Calculated properties

Mg4Te3Se [P-4m2] by r²SCAN+rVV10 with independent particles and HSE06's gap → Abbe number 13.4, polarization anisotropy of the absorption onset 0.08 eV, IPA optical dielectric constant 4.99, theoretical maximum solar cell efficiency for a film 500 nm thick 3.1 %, absorption coefficient at 589 nm 0.00 per μm